Simulation summary

At the r2SCAN with HSE06 band edges level, an Al atom occupying a Zn lattice site (Al_Zn) in orthorhombic LiZn(CO3)(OH) (space group Pmn2_1) (remark: further charges may be stable) shows a zero-phonon transition energy for hole capture by the q = 0 defect of 3.85 eV, a lattice relaxation energy for hole capture by the 0 charge state of 2.60 eV, an average phonon energy ⟨ħω⟩ for hole trapping at a defect of charge 0 of 102 meV, a lower bound on the electron–phonon coupling strength (Huang–Rhys S) for hole capture at defect charge 0 of 25.5 and an emission peak energy for radiative hole capture in charge state 0 of 1.25 eV. At the a hydrogen-like model (on r2SCAN+rVV10's band mass) level, a Zn atom occupying a Ga lattice site (Zn_Ga) in monoclinic Ga2Te3 (space group Cc) (remark: a hydrogen-like estimate) shows a defect acceptor level above the valence band edge of 0.03 eV and a depth of the defect's deepest level from the nearer band edge of 0.03 eV. According to r²SCAN, monoclinic Na4In4Po3Te (space group Cm) has a cell volume per atom of 33.4 Å³ per atom. According to HSE06 with spin-orbit coupling, tetragonal LiTlSe (space group P4/nmm) has a HSE06 direct–fundamental gap difference including SOC of 0.00 eV and a SOC-induced band gap narrowing (HSE06) of 0.12 eV.